First-principles data

Li2GaAlGe2 (space group P-4m2) by DFT (r2SCAN) -> cell volume V 106.0 Å³, number of formula units Z 1
hexagonal Hf6ZnBi2 (space group P-62m) by PET-MAD-S 1.6 (machine-learned potential) -> volume of the conventional unit cell 197.6 Å³, number of atoms in the cell 9
Lu2Sc4Bi3Te3 (space group C2/m) by DFT (PBEsol) -> volume of the conventional unit cell (24 atoms) 627.5 Å³, volume per atom 26.14 Å³
BeAl2SiN4 (space group I-4) by r²SCAN+rVV10 -> conventional cell volume 149.1 Å³, number of formula units Z 2, volume per atom 9.320 Å³
cubic K3CrH6 (space group Fm-3m) by DFT (PBEsol) -> unit cell volume 594.2 Å³, number of atoms in the cell 40
Ta4W2CN5 (space group Pm) by DFT (PBEsol) -> volume of the conventional unit cell (Z = 1) 133.6 Å³, volume per atom 11.13 Å³
orthorhombic Ta2Nb2AsN3 (space group Pmm2) by DFT (r2SCAN) -> cell volume V (8 atoms) 99.27 Å³, volume per atom 12.41 Å³
Hf2TaC2N (space group P-3m1) by DFT (r2SCAN) -> unit cell volume (6 atoms) 70.34 Å³, volume per atom 11.72 Å³
FePt2Ni2 (space group C2/m) by SevenNet-0 (machine-learned potential) -> unit cell volume 131.4 Å³, number of atoms in the cell 10, volume per atom 13.14 Å³
rhombohedral Y2SeS (space group R3m) by DFT (r2SCAN) -> conventional cell volume (hexagonal axes) 274.9 Å³, number of atoms in the cell 12
triclinic CsGeTaS5 (space group P-1) by DFT (r2SCAN) -> cell volume V 439.9 Å³, number of atoms in the cell 16
tetragonal SnCuO2 (space group P4mm) by PBE+D3(BJ) -> unit cell volume (Z = 1) 60.45 Å³